Simulation summary

crystal	symmetry	theory	Curie–Weiss temperature [K]
monoclinic Co2Na2O6Te	-	r2SCAN+U	13
intermetallic Cr2RhIr	I4/mmm	r²SCAN	-910
KCdRuCl6	P312	r2SCAN+rVV10	-10
bismuth copper bromide BiCu2Br6	P-1	r2SCAN+U+rVV10	205
NiO9S3	Cc	r2SCAN+U	-6.7
C12H14CoN4O6	P-1	r2SCAN+rVV10	-0.74
silver magnesium fluoride Ag3MgF7	C2/m	r²SCAN	-55
TlFeSbF6	P1	r2SCAN+U	-0.47
intermetallic Sc5CoIn2	Pbam	r²SCAN	219
manganese gallium aluminum selenide MnGaAlSe4	I-4	r2SCAN+rVV10	-37
Cu6GaO8	Fm-3m	r²SCAN	-152
Ba2MnO22Sr6Ti7	Cmm2	r²SCAN	61